a-B₀.₅Ga₀.₅O₀.₉₁N₀.₃₉ on top of Ge was studied in dielectric-dependent PBE0 (remark: a learned potential made the glass; this method failed its lab check), where its computed insulator band gap equals 5.457 eV.
a-Ti₀.₇Y₀.₃O₁.₈₅ on top of 4H-SiC was studied in dielectric-dependent PBE0 (remark: a learned potential made the glass), where its computed insulator band gap equals 4.906 eV.
Within dielectric-dependent PBE0, a-SiO₂ on top of 1L MoS₂ (remark: a learned potential made the glass; this method failed its lab check) is found to have a computed insulator band gap of 9.830 eV.
Within dielectric-dependent PBE0, amorphous AlGaO3 on InGaAs2 (remark: a learned potential made the glass; this method failed its lab check) is found to have a computed insulator band gap of 5.827 eV.
amorphous Al0.9Ta0.1O1.6 on InGaSb2 was studied in dielectric-dependent PBE0 (remark: a learned potential made the glass; this method failed its lab check), where its computed insulator band gap equals 7.155 eV.
Within dielectric-dependent PBE0, a-LuScO₃ on top of GaN (remark: a learned potential made the glass) is found to have a computed insulator band gap of 5.808 eV.
amorphous Al0.9Ca0.1O1.45 on 4H-SiC was studied in dielectric-dependent PBE0 (remark: a learned potential made the glass), where its computed insulator band gap equals 7.079 eV.